## C<sub>2</sub>H<sub>6</sub>KNO<sub>4</sub>S<sub>2</sub> (space group P2<sub>1</sub>/c, monoclinic)
r2SCAN+rVV10 results
cell volume (Z = 4): 709.1 Å³

## C15 LaPt<sub>2</sub>
DFT (PBE) results
cell volume: 486.0 Å³
number of atoms in the cell: 24

## FeSnF6 (space group R-3)
r2SCAN meta-GGA results
cell volume (hexagonal axes): 329.9 Å³
number of atoms in the cell: 24
volume per atom: 13.75 Å³

## Ce6RuBr10 (space group P-1)
r2SCAN+U results
cell volume (Z = 1): 611.2 Å³